First-principles data

Task: estimate the r²SCAN+rVV10 result for CdPu3Rb4S8 (R-3m).
Answer: E_above_hull 3 meV/atom, cohesive energy of the solid 4.24 eV atom⁻¹, total DOS at the Fermi energy 0.57 per eV per atom, bare Sommerfeld coefficient 21.4 mJ/(mol K²), density ρ 5.45 g/cc and formation enthalpy with spin-orbit coupling -1.707 eV atom⁻¹

Task: estimate the PBEsol+DMFT result for NScTi2 (Cmmm).
Answer: γ_el 10.668 mJ/(mol K²)

Task: estimate the r²SCAN result for Ge3Hf4Mo (I4/mcm).
Answer: E_above_hull 56 meV/atom, cohesive energy of the solid 5.98 eV atom⁻¹, total DOS at the Fermi energy 0.34 per eV per atom, bare Sommerfeld coefficient 6.48 mJ/(mol K²), density ρ 11.93 g/cc and formation enthalpy with spin-orbit coupling -0.644 eV atom⁻¹

Task: estimate the r²SCAN+rVV10 result for Th3P4-type La3Se4.
Answer: heat capacity at constant volume (50 K) 80.5 J/(mol K), heat capacity at constant volume (100 K) 138.6 J/(mol K), heat capacity at constant volume (200 K) 164.5 J/(mol K), heat capacity at constant volume (298 K) 170.1 J/(mol K), heat capacity at constant volume (600 K) 173.6 J/(mol K) and heat capacity at constant volume (1000 K) 174.3 J/(mol K)

Task: estimate the r²SCAN result for Ga3Ir2RhZn3 (P-62m).
Answer: E_above_hull 109 meV/atom, cohesive energy of the solid 3.98 eV atom⁻¹, total DOS at the Fermi energy 0.38 per eV per atom, bare Sommerfeld coefficient 8.10 mJ/(mol K²), density ρ 11.39 g/cc and formation enthalpy with spin-orbit coupling -0.347 eV atom⁻¹

Q: What does PBEsol+DMFT give for Al2AuNi (P3m1)?
A: The γ_el is 4.456 mJ/(mol K²).

Q: What does r²SCAN give for Ta5Ga13 (Cmmm)?
A: The E_above_hull is 0.0 meV/atom, the cohesive energy of the solid is 4.49 eV atom⁻¹, the total DOS at the Fermi energy is 0.26 per eV per atom, the bare Sommerfeld coefficient is 11.2 mJ/(mol K²), the density ρ is 10.62 g/cc and the formation enthalpy with spin-orbit coupling is -0.230 eV atom⁻¹.

Task: estimate the PET-OMAD-S (machine-learned potential) result for LuN4Sc3 (P4/mmm).
Answer: lowest optical phonon frequency at Γ (imaginary shown as negative) 134.2 cm^-1, average linear thermal expansion coefficient at 300 K 8.376 ppm/°C, linear thermal expansion coefficient perpendicular to the c axis at 300 K 8.012 ppm/°C, linear expansion coefficient α_∥c at 300 K 9.105 ppm/°C, Grüneisen constant γ at 300 K 1.746 and heat capacity at 300 K under constant pressure 156.80 J/(mol K)

Task: estimate the r²SCAN+rVV10 result for amorphous Hf0.7Al0.3O1.85 (remark: a learned potential made the glass).
Answer: vibrational contribution to the entropy at 300 K 2.21 k_B per atom and ZPE 73.8 meV/atom

Task: estimate the harmonic phonons in HSE06 (as a correction to r²SCAN's) result for B2HfO5 (P4/nbm).
Answer: vibrational contribution to the entropy at T = 298 K at the HSE06 level 105.6 J/(mol K), lattice heat capacity at 298 K from HSE06 harmonic phonons 117.6 J/(mol K), HSE06 ratio of the top to the bottom of the first phonon gap (1 if gapless) 1.03, ω_max(Γ) (HSE06, no LO-TO splitting) 1487 cm^-1, largest imaginary phonon frequency (HSE06, given as negative, 0 if none) 0 cm^-1 and HSE06 frequency of the softest zone-centre optic mode (negative when imaginary) 126 cm^-1

Q: What does r²SCAN give for ZrTi3Si4 (Pm)?
A: The E_above_hull is 26 meV/atom, the cohesive energy of the solid is 5.62 eV atom⁻¹, the total DOS at the Fermi energy is 0.25 per eV per atom, the bare Sommerfeld coefficient is 4.64 mJ/(mol K²) and the density ρ is 4.64 g/cc.

Q: What does r²SCAN give for V4Zn5 (I4/mmm)?
A: The heat capacity at constant volume (50 K) is 49.5 J/(mol K), the heat capacity at constant volume (100 K) is 131.4 J/(mol K), the heat capacity at constant volume (200 K) is 192.6 J/(mol K), the heat capacity at constant volume (298 K) is 209.7 J/(mol K), the heat capacity at constant volume (600 K) is 220.5 J/(mol K) and the heat capacity at constant volume (1000 K) is 223.2 J/(mol K).

Task: estimate the PBEsol+DMFT result for the (10-10) surface of Zr2Co3Al (P63/mmc) (4.4 Å film).
Answer: γ_el 32.496 mJ/(mol K²)

Task: estimate the r²SCAN, harmonic result for Al2B2BaO7 (R32).
Answer: upper-to-lower edge frequency ratio of the lowest phonon band gap (r2SCAN, 1 if no gap) 1.09, r2SCAN zero-point vibrational energy 98.7 meV/atom and DFT (r2SCAN) vibrational entropy at T = 298 K 211 J/(mol K)

Q: What does r²SCAN give for NiPt2Sn4 (C2/m)?
A: The E_above_hull is 56 meV/atom, the cohesive energy of the solid is 4.53 eV atom⁻¹, the total DOS at the Fermi energy is 0.44 per eV per atom, the bare Sommerfeld coefficient is 7.21 mJ/(mol K²), the density ρ is 10.65 g/cc and the formation enthalpy with spin-orbit coupling is -0.356 eV atom⁻¹.

Task: estimate the r²SCAN result for ordered Hf0.75Zr0.25Co (R-3m).
Answer: E_above_hull 2 meV/atom, cohesive energy of the solid 5.85 eV atom⁻¹, total DOS at the Fermi energy 0.40 per eV per atom, bare Sommerfeld coefficient 1.88 mJ/(mol K²), density ρ 11.14 g/cc and formation enthalpy with spin-orbit coupling -0.395 eV atom⁻¹

Task: estimate the r²SCAN result for Co2LaSi (P63/mmc).
Answer: E_above_hull 102 meV/atom, cohesive energy of the solid 4.89 eV atom⁻¹, total DOS at the Fermi energy 0.80 per eV per atom, bare Sommerfeld coefficient 7.52 mJ/(mol K²) and density ρ 6.38 g/cc

Q: What does PBEsol+DMFT give for ReFeNi (P3m1) (remark: not the ground state)?
A: The γ_el is 12.786 mJ/(mol K²).

Task: estimate the r²SCAN result for AuGa4PtSr2 (Amm2).
Answer: E_above_hull 57 meV/atom, cohesive energy of the solid 3.70 eV atom⁻¹, total DOS at the Fermi energy 0.39 per eV per atom, bare Sommerfeld coefficient 7.44 mJ/(mol K²), density ρ 7.97 g/cc and formation enthalpy with spin-orbit coupling -0.695 eV atom⁻¹

Q: What does r²SCAN+rVV10 give for BaBiPt (P-6m2)?
A: The E_above_hull is 10 meV/atom, the cohesive energy of the solid is 4.50 eV atom⁻¹, the total DOS at the Fermi energy is 0.65 per eV per atom, the bare Sommerfeld coefficient is 4.59 mJ/(mol K²), the density ρ is 9.75 g/cc and the formation enthalpy with spin-orbit coupling is -0.813 eV atom⁻¹.

Q: What does r²SCAN+rVV10 give for Au2Ba4Bi5 (P2/m)?
A: The E_above_hull is 66 meV/atom, the cohesive energy of the solid is 3.53 eV atom⁻¹, the total DOS at the Fermi energy is 0.34 per eV per atom, the bare Sommerfeld coefficient is 8.8 mJ/(mol K²), the density ρ is 8.50 g/cc and the formation enthalpy with spin-orbit coupling is -0.871 eV atom⁻¹.

Task: estimate the r²SCAN result for amorphous Nb22P10Si6Zr62 (remark: a learned potential made the glass).
Answer: D(E_F) 0.89 per eV per atom and bare electronic specific heat coefficient 2.5 ×10⁻⁴ k_B/K per atom

Task: estimate the r²SCAN result for Sc6InGa2 (Immm).
Answer: E_above_hull 24 meV/atom, cohesive energy of the solid 4.08 eV atom⁻¹, total DOS at the Fermi energy 0.68 per eV per atom, bare Sommerfeld coefficient 14.31 mJ/(mol K²) and density ρ 4.35 g/cc

Task: estimate the r²SCAN result for Ir3Si5Zr2 (Ibam).
Answer: E_above_hull 4 meV/atom, cohesive energy of the solid 6.51 eV atom⁻¹, total DOS at the Fermi energy 0.23 per eV per atom, bare Sommerfeld coefficient 5.3 mJ/(mol K²), density ρ 9.52 g/cc and formation enthalpy with spin-orbit coupling -0.894 eV atom⁻¹